{"formula": "Pt10CuAg", "sg": "Cm", "xc": "EAM (force field)", "unit cell volume (Z = 2) [Å³]": 356.8}
{"formula": "Tl₂MgO₂", "sg": "R-3m, No. 166", "xc": "rev-vdW-DF2", "volume of the unit cell (hexagonal axes, Z = 3) [Å³]": 255.3}
{"formula": "In2TaNbO8", "sg": "P2", "xc": "OFR2", "unit cell volume [Å³]": 145.0, "number of atoms in the cell": 12}
{"formula": "TaZr₃Si₄C₈", "sg": "P1, No. 1", "xc": "SevenNet-l3i5 (machine-learned potential)", "conventional cell volume (Z = 1) [Å³]": 206.0}
{"formula": "Ti₅AgCo₄", "sg": "P4/mmm, No. 123", "xc": "PBEsol", "conventional cell volume (10 atoms) [Å³]": 135.0, "volume per atom [Å³]": 13.50}
{"formula": "MgSrPH", "sg": "R-3m, No. 166", "xc": "r2SCAN", "unit cell volume (hexagonal axes, 24 atoms) [Å³]": 502.1}
{"formula": "CuFeLuGe₂", "sg": "I-4m2, No. 119", "xc": "r2SCAN", "conventional cell volume [Å³]": 162.4, "number of atoms in the cell": 10, "volume per atom [Å³]": 16.24}
{"formula": "Sn₂NaKO₂F₆", "sg": "Pnma, No. 62", "xc": "HSE06", "volume of the unit cell [Å³]": 729.1, "number of formula units Z": 4, "volume per atom [Å³]": 15.19}
{"formula": "Ga₂NbTa₂", "sg": "P4/mbm, No. 127", "xc": "r2SCAN", "cell volume V (10 atoms) [Å³]": 165.4}
{"formula": "NbCoLiO₄", "sg": "P2₁2₁2₁, No. 19", "xc": "r2SCAN+U", "conventional cell volume (Z = 8) [Å³]": 624.4}
{"formula": "In2HfZn3", "sg": "P4/mmm", "xc": "PET-OMAD-S (machine-learned potential)", "volume of the unit cell (6 atoms) [Å³]": 112.0}
{"formula": "beta-bismuth arsenate", "xc": "r2SCAN", "unit cell volume [Å³]": 303.8, "number of atoms in the cell": 24, "volume per atom [Å³]": 12.66}